Simulation summary

r²SCAN shifted to the HSE06 gap predicts that Na3ScAl2Se6 (space group C2/m) has a calculated onset–gap separation (E_onset − E_gap) of 0.27 eV, an absorption threshold for vertical transitions at α = 10 μm⁻¹ of 3.20 eV, an α at 589 nm (direct transitions only) of 0.00 per μm and an ideal solar cell efficiency for a 0.5 μm thick absorber with direct absorption only of 7.0 %.